First-principles data

Q: What does DFT-r2SCAN give for monoclinic Ca$_7$H$_{12}$F$_2$ (C2/m)?
A: The volume of the unit cell is 556.5 Å³ and the number of atoms in the cell is 42.

Task: estimate the DFT-PBEsol result for ThCr2Si2-type BaRu$_2$As$_2$ (I4/mmm).
Answer: volume of the unit cell 208.2 Å³ and number of formula units Z 2

Task: estimate the PET-OMAD-S (machine-learned potential) result for TiCu2Al (P63/mmc).
Answer: volume of the unit cell (Z = 2) 109.6 Å³

Task: estimate the r²SCAN+rVV10 result for rhombohedral Be$_5$Te$_4$Se (R3m).
Answer: volume of the unit cell (hexagonal axes) 639.6 Å³ and number of formula units Z 3

Task: estimate the DFT-PBEsol result for In4Se3 (R-3m).
Answer: volume of the unit cell (hexagonal axes, 21 atoms) 533.6 Å³ and volume per atom 25.41 Å³

Q: What does DFT-r2SCAN give for MgAl2O4 (P4122)?
A: The volume of the unit cell (Z = 4) is 259.6 Å³.

Q: What does r²SCAN+rVV10 give for hexagonal ScMoN$_2$ (P6$_3$/mmc)?
A: The volume of the unit cell (Z = 2) is 83.04 Å³.

Task: estimate the PET-OMat-S (machine-learned potential) result for orthorhombic RuNbO$_4$ (Cmmm).
Answer: volume of the unit cell 138.6 Å³ and number of atoms in the cell 12

Task: estimate the DFT-PBEsol result for rock-salt SiC (Fm-3m).
Answer: volume of the unit cell 65.68 Å³ and number of formula units Z 4

Q: What does DFT-r2SCAN give for hexagonal Zr$_3$IrCuNiAl$_3$ (P$\bar{6}$)?
A: The volume of the unit cell (9 atoms) is 149.2 Å³ and the volume per atom is 16.58 Å³.

Q: What does DFT-r2SCAN give for Ti2Co3Ag2 (R3m)?
A: The volume of the unit cell (hexagonal axes, 21 atoms) is 304.1 Å³.

Task: estimate the DFT-r2SCAN result for hexagonal MnGa$_2$Al$_6$ (P$\bar{6}$2c).
Answer: volume of the unit cell 274.0 Å³, number of atoms in the cell 18 and volume per atom 15.22 Å³

Task: estimate the DFT (LDA) result for tetragonal ordered Ba$_{0.5}$Ca$_{0.5}$ZrO$_3$ (I$\bar{4}$2m).
Answer: volume of the unit cell 268.7 Å³ and number of atoms in the cell 20

Q: What does DFT-r2SCAN give for tetragonal SrPb$_3$Ba$_2$B$_2$N$_6$ (I4mm)?
A: The volume of the unit cell (Z = 2) is 534.2 Å³.

Q: What does r²SCAN-L give for MgPd2As (Fm-3m)?
A: The volume of the unit cell (16 atoms) is 254.7 Å³ and the volume per atom is 15.92 Å³.

Task: estimate the DFT (LDA) result for Ni3Sn4 (C2/m).
Answer: volume of the unit cell 236.9 Å³ and number of atoms in the cell 14

Task: estimate the DFT-PBEsol result for monoclinic ScAsSe$_3$ (P2$_1$/m).
Answer: volume of the unit cell 237.8 Å³ and number of formula units Z 2

Task: estimate the r²SCAN+U result for rhombohedral ScCrF$_6$ (R32).
Answer: volume of the unit cell (hexagonal axes) 631.2 Å³ and number of atoms in the cell 48

Q: What does optB86b-vdW give for tetragonal HfPdCu (P4/nmm)?
A: The volume of the unit cell (6 atoms) is 95.75 Å³.

Q: What does DFT-HSE06 give for tetragonal TaSn (I4/mmm)?
A: The volume of the unit cell (8 atoms) is 178.4 Å³.

Task: estimate the DFT-r2SCAN result for triclinic Mo$_2$Sb$_3$O$_9$(BO$_3$) (P1).
Answer: volume of the unit cell (18 atoms) 274.3 Å³

Q: What does DFT-r2SCAN give for orthorhombic SrPd$_2$In (Pmmn)?
A: The volume of the unit cell is 191.5 Å³ and the number of atoms in the cell is 8.

Task: estimate the r²SCAN+rVV10 result for rhombohedral EuHfSb$_2$ (R$\bar{3}$m).
Answer: volume of the unit cell (hexagonal axes) 339.6 Å³ and number of atoms in the cell 12

Task: estimate the DFT-r2SCAN result for orthorhombic Na$_2$SiO$_3$ (Cmc2$_1$).
Answer: volume of the unit cell (Z = 4) 304.8 Å³ and volume per atom 12.70 Å³